First-principles data

LDA gives Cs2SnBr2Cl2I2 in Fmmm a cell volume (36 atoms) of 1223 Å³.